compound; space group; case; functional; cell volume per atom [Å³/atom]
AsO4Rh; I41md, #109; -; DFT-r2SCAN; 10.0
CaF6RbRh; F-43m, #216; -; DFT-r2SCAN; 14.0
In3O2Sr7; Cmmm, #65; -; DFT-r2SCAN; 28.6
LaBiZnO4; P212121; -; r2SCAN+rVV10; 15.2
CsLiNaS4Ta; I-4, #82; at 1 GPa; r2SCAN+D3(BJ)+SOC; 26.2
Ca2GaO6Pt; P21/c, #14; -; DFT-r2SCAN; 11.2
In2La3Sc; Ibam, #72; -; DFT-r2SCAN; 32.5
Ag4Al3; I4/mmm, #139; -; BLYP; 18.2